DFT results

[HSE06] lanthanum thorium tungsten oxide (La3ThW6O24) (P1): enthalpy of formation = -2.68 eV atom⁻¹
[r2SCAN+rVV10 with HSE06 band edges] Sn2TeS3 (C2/m), S on Sn's site, site 4i at 0.25 0 0.5, in the growth that favours it most (remark: further charges may be stable): midgap formation energy = 2.49 eV
[r²SCAN] Ge2Pd8S (C2/m): bare conduction-electron plasma energy E_p = 3.85 eV, unscreened plasma energy (minimum over polarisation directions) = 3.01 eV, lowest plasmon energy ħω_pl = 15.83 eV, −ε_1/ε_2 at 633 nm = 0.01, solar absorptance of an opaque sample = 43 %, daylight transmission at 10 nm thickness = 26 %
[HSE06+D3] lithium titanium chloride (Li2TiCl6) (R-3), cell parameters taken from Li2HfCl6: calculated E_gap = 3.62 eV
[r2SCAN with HSE06 band edges] Al5As3S3 (Pmm2), Mg on Al's site, site 2g at 0 0.35 0.03 (remark: further charges may be stable): (−1/0) defect level above the top of the valence band = 0.71 eV, (−1/0) defect level below the bottom of the conduction band = 1.59 eV
[HSE06] Cu4OF6 (P1): largest magnitude of the magnetisation integrated over one Cu-centred atomic sphere = 0.80 Bohr magnetons, largest magnitude of the magnetisation integrated over one O-centred atomic sphere = 0.13 Bohr magnetons
[HSE06] Cu-Ni-In compound Cu2NiIn (P4/mmm): calculated E_gap = 0.00 eV
[HSE06 with spin-orbit coupling where it matters, at 300 K] Al2GeN4Zn (Pmn2_1): HSE06 hole DOS mass = 2.68 m_e
[r2SCAN+U] Cs2LiV3F12 (R-3): total magnetic moment per atom = 0.33 μB/atom
[r²SCAN] calcium gold aluminum silicide (CaAu4Al8Si) (P4mm), (001) surface, terminated by a half-occupied layer of Ca, with Si beneath: vacuum work function = 2.97 eV
[r2SCAN+rVV10] cubic VTc (100) grown on TiO2 (100) [P4_2/mnm]: closest atomic contact across the interface = 1.81 Å, interface dipole barrier = -1.46 eV
[r²SCAN] Ti-Fe-Co compound Ti4FeCo5 (P4/mmm): ε_2 at 0.5 eV excluding the intraband (Drude) term = 46, ε_2 at 0.75 eV excluding the intraband (Drude) term = 28, ε_2 at 1 eV excluding the intraband (Drude) term = 16, ε_2 at 1.25 eV excluding the intraband (Drude) term = 15, ε_2 at 1.5 eV excluding the intraband (Drude) term = 19, ε_2 at 2 eV excluding the intraband (Drude) term = 24
[HSE06] BaO8P2Te (C2/m): calculated E_gap = 4.20 eV
[r²SCAN] magnesium cadmium chromium selenide (MgCdCr4Se8) (F-43m): hull distance = 0.0 meV atom⁻¹, cohesive energy (E_coh) = 3.58 eV atom⁻¹, calculated density = 5.20 g/cm^3
[PBEsol] BGa3P4 (R3m), ε_[0001] = +1%, uniaxial (remark: doubtful): ε_s = 12.2
[r²SCAN] Mg-Ru-Pt compound Mg8RuPt2 (Immm) (remark: metallic, and in good metals electrons carry most of the heat): bulk/shear modulus ratio = 2.23, longitudinal wave speed c_L = 4.70 km/s, shear wave velocity = 2.49 km/s, mean sound velocity v_m = 2.78 km/s, Debye temp. = 317 K, minimum lattice thermal conductivity κ_min = 0.79 W/(m K)
[r²SCAN] scandium indium nitride (ScInN) (Pmmn): enthalpy of formation = -1.44 eV atom⁻¹
[r2SCAN+U] silver cobalt palladium oxide (AgCoPdO4) (Imma): square root of the per-axis mean-square displacement (MSD) of Ag at 298 K = 0.092 Å, square root of the per-axis mean-square displacement (MSD) of Co at 298 K = 0.060 Å, square root of the per-axis mean-square displacement (MSD) of Pd at 298 K = 0.060 Å, square root of the per-axis mean-square displacement (MSD) of O at 298 K = 0.074 Å
[r²SCAN] Pt6AgSb (Fm-3m): bulk modulus = 219 GPa
[r2SCAN+rVV10] barium yttrium aluminum telluride (BaYAlTe4) (P2_1/m): hull distance = 90 meV atom⁻¹, cohesive energy (E_coh) = 4.27 eV atom⁻¹, calculated density = 5.29 g/cm^3, formation energy E_f calculated with spin–orbit coupling (SOC) = -1.356 eV atom⁻¹
[r²SCAN] manganese nickel nitride (Mn2NiN) (P6_3/mmc): calculated E_gap = 0.00 eV
[r2SCAN+rVV10] AgHg2InS4 (I-42m): average Ag vibrational frequency ω_av = 70 cm^-1, average Hg vibrational frequency ω_av = 54 cm^-1, average In vibrational frequency ω_av = 123 cm^-1, average S vibrational frequency ω_av = 245 cm^-1
[HSE06] dimagnesium silicate (Cmc2_1), Cr replacing Mg (4-fold site), 1 out of 12: substitution energy = 2.03 eV
[HSE06] barium copper oxide (BaCu3O4) (Cmmm), biaxial ε_∥ = +1%, (010) plane (remark: doubtful): total magnetic moment per atom = 0.12 μB/atom